trigonal SnCu<sub>2</sub>BaTe<sub>2</sub>Se<sub>2</sub> in P3<sub>1</sub>21, trigonal, temperature: 600, bands: hse06, carriers: electrons, doping: 19
functional: perturbation theory (r²SCAN)
ε<sub>inf</sub> specified in the AMSET settings: 10.9

Cu2GaAlSe2S2 in C2
functional: perturbation theory (r²SCAN)
ε<sub>inf</sub> specified in the AMSET settings: 7.3